Calculated properties

| crystal | symmetry | case | functional | remark | result |
|---|---|---|---|---|---|
| alpha-Al2O3 | R-3c | Ge on Al's site next to N on O's site | hybrid DFT (HSE06) | Ge_Al–N_O(+4) may not be converged | defect magnetic moment μ in the q = +4 state 0 μB |
| β-silicon nitride | - | vacancy-Hf pair (V(Si)–Hf(Si)) | hybrid DFT (HSE06) | Hf_Si–v_Si(0) can rearrange into a lower defect; the host may rearrange around Hf_Si–v_Si(0); Hf_Si–v_Si can rearrange into a lower defect | defect magnetic moment μ in the q = 0 state 2 μB |
| HfO2 | Pca21 | Sc on Hf's site next to Ta on Hf's site | hybrid DFT (HSE06) | some electrons of Sc_Hf–Ta_Hf(-8) may be the host's own; Sc_Hf–Ta_Hf(-8) may not be converged | defect magnetic moment μ in the q = -8 state 0 μB |
| zinc blende indium phosphide | - | vacancy-N pair (V(In)–N(P)) | hybrid DFT (HSE06) | N_P–v_In can rearrange into a lower defect | defect magnetic moment μ in the q = -2 state 1 μB; defect magnetic moment μ in the q = -3 state 0 μB |
| rutile tin dioxide | P42/mnm | In-F pair (In(Sn)–F(O)) | hybrid DFT (HSE06) | - | defect magnetic moment μ in the q = +1 state 1 μB; defect magnetic moment μ in the q = 0 state 0 μB |
| CuAu-type In0.5Ga0.5As | - | vacancy-Be pair (V(In)–Be(Ga)), ordered alloy | hybrid DFT (HSE06) | Be_Ga–v_In(0) can rearrange into a lower defect; the host may rearrange around Be_Ga–v_In(0); Be_Ga–v_In can rearrange into a lower defect | defect magnetic moment μ in the q = 0 state 0 μB |
| cubic gallium arsenide | - | N-B pair (N(As)–B(Ga)) | hybrid DFT (HSE06) | B_Ga–N_As(-2) has rearranged away from the named sites | defect magnetic moment μ in the q = -2 state 0 μB |
| hexagonal lanthanum oxide | - | O-site N | hybrid DFT (HSE06) | the host may rearrange around N_O(+7); N_O(+7) may not be converged | defect magnetic moment μ in the q = +7 state 0 μB |
| α-quartz silica | - | interstitial Li | hybrid DFT (HSE06) | the host may rearrange around Li_i(-1) | defect magnetic moment μ in the q = -1 state 0 μB |
| wurtzite gallium nitride | P63mc | vacancy-S pair (V(Ga)–S(N)) | hybrid DFT (HSE06) | S_N–v_Ga can rearrange into a lower defect; another spin is within 0.1 eV | defect magnetic moment μ in the q = +1 state 3 μB |
| C | Fd-3m | Be on C's site next to P on C's site | hybrid DFT (HSE06) | - | defect magnetic moment μ in the q = +1 state 0 μB; defect magnetic moment μ in the q = 0 state 1 μB; defect magnetic moment μ in the q = -1 state 0 μB |
| cubic yttrium oxide | - | H-vacancy pair (H(i)–V(Y)) | hybrid DFT (HSE06) | the host may rearrange around v_Y–H_i(+1) | defect magnetic moment μ in the q = +1 state 1 μB |